[r2SCAN+SOC] CrS [P63/mmc] (remark: not the ground state): magnetic moment = 3.98 μB per formula unit
[r2SCAN+U] Na3WF8 [C2/c]: net magnetic moment = 1.00 μB/formula unit
[HSE06 hybrid DFT] orthorhombic Mo₅O₁₂ [Pbcn, No. 60]: magnetic moment = 0.00 μB per formula unit
[r2SCAN meta-GGA] hexagonal ScTiMn₂Ge₂ [P-62m, No. 189]: net magnetic moment = 6.01 μB per formula unit